Calculated properties

Compound & Method & Remark & Static dielectric constant \\
\hline
glassy Ge$_{0.22}$Te$_{0.63}$Se$_{0.15}$ & DFT (r2SCAN) & a learned potential made the glass & 27.249 \\
glassy Y$_{0.66}$Ti$_{0.23}$Si$_{0.11}$O$_{1.67}$ & DFT (r2SCAN) & a learned potential made the glass & 18.864 \\
glassy Sn$_{0.55}$Ga$_{0.25}$Si$_{0.2}$O$_{1.875}$ & DFT (r2SCAN) & a learned potential made the glass & 11.431 \\
amorphous In56Sn27Ga17 oxide & DFT (r2SCAN) & a learned potential made the glass & 15.392 \\
amorphous Si59H36O5 at 1.807 g/cm³ & DFT (r2SCAN) & a learned potential made the glass & 8.675 \\
glassy lanthanum zirconium oxynitride (Zr/(La+Zr) = 0.5, N/(N+O) = 0.44) & DFT (r2SCAN) & a learned potential made the glass & 27.2 \\
glassy silicon boron aluminum oxynitride (B/(Si+B+Al) = 0.3, Al/(Si+B+Al) = 0.1, N/(N+O) = 0.17) & DFT (r2SCAN) & a learned potential made the glass & 4.702 \\
glassy In$_{0.7}$Sn$_{0.18}$W$_{0.12}$O$_{1.77}$ & DFT (r2SCAN) & a learned potential made the glass & 19.370 \\
amorphous Ta86Zr14 oxide & DFT (r2SCAN) & a learned potential made the glass & 19.623 \\